Simulation summary

GaMgRh (space group P4/nmm, No. 129) / DFT (r2SCAN) / density: 6.27 g/cm³ / energy above the lowest-energy combination of other phases: 23 meV/atom / cohesive energy: 3.90 eV/atom / total DOS at the Fermi energy: 0.23 per eV per atom